DFT results

Cu5ZnP (P4/mmm) by DFT-r2SCAN => energy above hull 41 meV/atom, cohesive energy 3.53 eV/atom, states at Fermi level 0.33 per eV per atom, unenhanced Sommerfeld coefficient 5.46 mJ/(mol K²), density 7.81 g/cm³
orthorhombic CsFeUSe₃ (Cmcm) by r2SCAN+rVV10 => energy above hull 0.0 meV/atom, cohesive energy 4.58 eV/atom, states at Fermi level 0.35 per eV per atom, unenhanced Sommerfeld coefficient 4.92 mJ/(mol K²), density 6.28 g/cm³, formation energy with spin-orbit coupling -1.277 eV/atom
CrNi14Si (P4/mmm) by DFT-r2SCAN => energy above hull 32 meV/atom, cohesive energy 4.66 eV/atom, states at Fermi level 1.10 per eV per atom, unenhanced Sommerfeld coefficient 41.4 mJ/(mol K²), density 8.80 g/cm³
LaO(O2) (Cmcm) by harmonic phonons (r2SCAN, with PBEsol's Born charges) => vibrational entropy at 298 K by r2SCAN 94.8 J/(mol K), harmonic heat capacity at 298 K by r2SCAN 80.8 J/(mol K), highest phonon at Γ without the LO shift by r2SCAN 1229 cm⁻¹, most imaginary phonon (negative, or 0 if there is none) by r2SCAN 0 cm⁻¹, lowest optical phonon at Γ (negative if imaginary) by r2SCAN 64 cm⁻¹, mean phonon frequency by r2SCAN 317 cm⁻¹
hexagonal TiPd₇ (P6̄m2) by PBEsol+DMFT => electronic heat capacity coefficient γ 9.992 mJ/(mol K²)
BaTeSe (Cc) by r2SCAN+rVV10 => isochoric heat capacity (50 K) 44.4 J/(mol K), isochoric heat capacity (100 K) 63.6 J/(mol K), isochoric heat capacity (200 K) 71.7 J/(mol K), isochoric heat capacity (298 K) 73.2 J/(mol K), isochoric heat capacity (600 K) 74.4 J/(mol K), isochoric heat capacity (1000 K) 74.7 J/(mol K)
NaLiRhCl6 (P-31c) by DFT-r2SCAN => energy above hull 45 meV/atom, cohesive energy 3.05 eV/atom, states at Fermi level 0.52 per eV per atom, unenhanced Sommerfeld coefficient 11.07 mJ/(mol K²), density 2.84 g/cm³
NiPd8Al2 (Immm) by DFT-r2SCAN => energy above hull 58 meV/atom, cohesive energy 4.49 eV/atom, states at Fermi level 0.52 per eV per atom, unenhanced Sommerfeld coefficient 13.5 mJ/(mol K²), density 9.94 g/cm³
triclinic Ga₃AlO₆ (P1̄) by DFT-r2SCAN => vibrational entropy (50 K) 5 J/(mol K), vibrational entropy (100 K) 29 J/(mol K), vibrational entropy (200 K) 93 J/(mol K), vibrational entropy (298 K) 155 J/(mol K), vibrational entropy (600 K) 298 J/(mol K), vibrational entropy (1000 K) 417 J/(mol K)
cubic Ti₃Ru (Fm3̄m) by PBEsol+DMFT => electronic heat capacity coefficient γ 24.368 mJ/(mol K²)
tetragonal La₂Pd₉Ag (P4/mmm) by DFT-r2SCAN => energy above hull 53 meV/atom, cohesive energy 4.50 eV/atom, states at Fermi level 0.66 per eV per atom, unenhanced Sommerfeld coefficient 18.8 mJ/(mol K²), density 10.58 g/cm³
tetragonal Ba₂Ag₃Sn₅ (P4̄m2) by DFT-r2SCAN => energy above hull 87 meV/atom, cohesive energy 3.25 eV/atom, states at Fermi level 0.31 per eV per atom, unenhanced Sommerfeld coefficient 7.4 mJ/(mol K²), density 6.86 g/cm³, formation energy with spin-orbit coupling -0.351 eV/atom
CaAgSn3 (Cmmm) by DFT-r2SCAN => energy above hull 101 meV/atom, cohesive energy 3.19 eV/atom, states at Fermi level 0.30 per eV per atom, unenhanced Sommerfeld coefficient 3.60 mJ/(mol K²), density 6.16 g/cm³, formation energy with spin-orbit coupling -0.239 eV/atom
tetragonal LaRu₂Si₂N (I4/mmm) by PBEsol+DMFT => electronic heat capacity coefficient γ 3.630 mJ/(mol K²)
rhombohedral SrYMgZr₂N₅ (R3m) by a learned potential, quasi-harmonic to first order, at constant pressure, without any electrons' part, on a structure that the potential relaxed and DFT didn't => heat capacity at constant pressure at 300 K by a learned potential 202 J/(mol K)
a-Co₂₁Fe₅₉Ga₇Zr₁₃ by DFT-r2SCAN (remark: a learned potential made the glass) => vibrational entropy at 300 K 3.73 k_B per atom, zero-point energy 34.6 meV/atom
cubic SmCu₂In (Fm3̄m) by DFT-r2SCAN => energy above hull 24 meV/atom, states at Fermi level 0.32 per eV per atom, unenhanced Sommerfeld coefficient 3.04 mJ/(mol K²), density 8.78 g/cm³
D03 TaW₃ by DFT-r2SCAN => energy above hull 6 meV/atom, cohesive energy 8.06 eV/atom, states at Fermi level 0.40 per eV per atom, unenhanced Sommerfeld coefficient 3.76 mJ/(mol K²), density 18.65 g/cm³, formation energy with spin-orbit coupling -0.090 eV/atom
hexagonal WMo₃Se₈ (P6̄m2) by r2SCAN+rVV10 => isochoric heat capacity (50 K) 59 J/(mol K), isochoric heat capacity (100 K) 160 J/(mol K), isochoric heat capacity (200 K) 248 J/(mol K), isochoric heat capacity (298 K) 275 J/(mol K), isochoric heat capacity (600 K) 293 J/(mol K), isochoric heat capacity (1000 K) 296 J/(mol K)
hexagonal Y₃CoGa₃Si₂ (P6̄2m) by DFT-r2SCAN => energy above hull 110 meV/atom, cohesive energy 4.57 eV/atom, states at Fermi level 0.23 per eV per atom, unenhanced Sommerfeld coefficient 4.86 mJ/(mol K²), density 5.86 g/cm³
monoclinic ScNb₅C₃ (C2/m) by DFT-r2SCAN => energy above hull 72 meV/atom, cohesive energy 7.08 eV/atom, states at Fermi level 0.40 per eV per atom, unenhanced Sommerfeld coefficient 8.37 mJ/(mol K²), density 6.92 g/cm³
monoclinic Sr₅Mg₈Hg₄PbAs₁₂ (C2/m), element: Pb by a learned potential, harmonic, at constant volume, without any electrons' part, on a structure that the potential relaxed and DFT didn't => harmonic heat capacity at 298 K by a learned potential 708 J/(mol K)
cubic Mg₂NiLi (Fm3̄m) by PBEsol+DMFT => electronic heat capacity coefficient γ 4.912 mJ/(mol K²)
Nb7B4C4 (Immm) by r2SCAN, harmonic => ratio of the lowest phonon gap's upper edge to its lower (1 if there is no gap) by r2SCAN 1.47, zero-point energy by r2SCAN 77.2 meV per atom, vibrational entropy at 298 K by r2SCAN 236 J/(mol K)
tetragonal Zr₂PdPtCu₂In₂ (P4̄m2) by DFT-r2SCAN => energy above hull 28 meV/atom, cohesive energy 4.82 eV/atom, states at Fermi level 0.37 per eV per atom, unenhanced Sommerfeld coefficient 7.04 mJ/(mol K²), density 10.16 g/cm³, formation energy with spin-orbit coupling -0.593 eV/atom
orthorhombic Zr₂Rh₃Ni₃ (Pmmm) by PBEsol+DMFT => electronic heat capacity coefficient γ 35.840 mJ/(mol K²)
trigonal CdSb₂ (P3̄m1) by r2SCAN+rVV10 => energy above hull 108 meV/atom, cohesive energy 2.25 eV/atom, states at Fermi level 0.41 per eV per atom, unenhanced Sommerfeld coefficient 2.91 mJ/(mol K²), density 7.13 g/cm³, formation energy with spin-orbit coupling 0.055 eV/atom
tetragonal SrIrSn₅ (P4/mmm) by DFT-r2SCAN => energy above hull 101 meV/atom, cohesive energy 3.89 eV/atom, states at Fermi level 0.30 per eV per atom, unenhanced Sommerfeld coefficient 4.90 mJ/(mol K²), density 8.23 g/cm³, formation energy with spin-orbit coupling -0.280 eV/atom
Ca2BiAs (P4/mmm) by r2SCAN+rVV10 => energy above hull 123 meV/atom, cohesive energy 3.51 eV/atom, states at Fermi level 0.40 per eV per atom, unenhanced Sommerfeld coefficient 3.76 mJ/(mol K²), density 5.67 g/cm³, formation energy with spin-orbit coupling -0.996 eV/atom
CuRh2O4 (I41/amd) by DFT-r2SCAN => energy above hull 19 meV/atom, cohesive energy 4.59 eV/atom, states at Fermi level 0.33 per eV per atom, unenhanced Sommerfeld coefficient 5.46 mJ/(mol K²), density 7.27 g/cm³
RhPt (P4/nmm) by DFT-r2SCAN => lowest optical phonon at the zone centre (negative if imaginary) 83.72 cm⁻¹, mean linear thermal expansion coefficient at 300 K 8.490 10⁻⁶/K, mean Grüneisen parameter at 300 K 2.482, heat capacity at constant pressure at 300 K 50.68 J/(mol K), entropy at 298.15 K 73.28 J/(mol K)
MoNiGe (P-6m2) by PBEsol+DMFT => electronic heat capacity coefficient γ 9.051 mJ/(mol K²)